Calculated properties

1. AgBa$_2$Sn$_3$ (Fmmm): r2SCAN meta-GGA nearest neighbours (Ag–Sn) 2.72 Å, nearest neighbours (Ba–Sn) 3.75 Å
2. Ca8Pd2Zn (Cm): r2SCAN meta-GGA plasma frequency 2.32 eV, rms Fermi velocity 3.02 ×10⁵ m/s, resistivity times mean free path 30.1 ×10⁻¹⁶ Ω m², lowest plasma frequency 2.16 eV, highest plasma frequency 2.48 eV, resistivity times mean free path along best axis 26.9 ×10⁻¹⁶ Ω m²
3. B$_{12}$Ba$_2$H$_{12}$ (Fm$\bar{3}$): r2SCAN meta-GGA unscreened plasma energy of free electrons 1.38 eV, lowest plasmon 1.80 eV, width of clear window above plasmon 0.12 eV, sunlight absorbed by an opaque piece 74 %, daylight through a 10 nm film 85 %, mean interband ε2 from 800 to 2500 nm 8.5
4. AtBr$_4$Na$_5$ (C2/m): r2SCAN shifted to the HSE06 gap+SOC onset of direct absorption at 1 per μm 3.68 eV, computed onset above band gap 0.33 eV, onset of direct absorption at 10 per μm 5.40 eV, direct absorption at 589 nm 0.00 per μm, efficiency of an ideal solar cell 0.5 μm thick by direct absorption 1.1 %
5. AsBaCo$_2$P (I4mm): r2SCAN meta-GGA states at the Fermi level per eV per atom of its element (Ba 5d) 0.37, states at the Fermi level per eV per atom of its element (Co 3d) 0.63, states at the Fermi level per eV per atom of its element (As 4s) 0.024, states at the Fermi level per eV per atom of its element (As 4p) 0.31, states at the Fermi level per eV per atom of its element (P 3p) 0.31
6. BaLaPt$_{10}$ (Pmmm): r2SCAN meta-GGA computed band gap 0.0 eV
7. InSn2Bi (P4/mmm): r2SCAN+rVV10 energy of formation 0.1 eV per atom
8. O$_{12}$Si$_3$W$_2$ (P321), (0001)-oriented surface: r2SCAN meta-GGA surface ionization energy 9.2 eV
9. Cu$_2$Sc$_2$Zn$_3$ (C2/m), cadmium dopant on a zinc site (12-fold site), 1 in 12: HSE06 hybrid DFT substitution energy 0.3 eV
10. Cd$_2$ClSb (I$\bar{4}$2d): r2SCAN+rVV10 volume 32 Å³ per atom
11. Ba$_2$Rh$_2$Zn (Immm): r2SCAN meta-GGA resistivity at 300 K 28 μΩ cm
12. Ca4SbBr5 (C2/m), +1.5% uniaxial strain along [010]: PBEsol+D3(BJ) mean electron mass 0.52 electron masses